Computed values

Within r²SCAN+rVV10, BaMn2Te2S [Pmmn] is found to have a formation energy of -1.2 eV per atom.
Within r²SCAN, W₅Mn₂B₆ [Amm2] is found to have a formation energy of -0.4 eV per atom.
Within r²SCAN, Hf₃RhO [Cmcm] is found to have a formation energy of -1.5 eV per atom.
Within r²SCAN, Zr₃C₂Sb [P6₃/mmc] is found to have a formation energy of -1.0 eV per atom.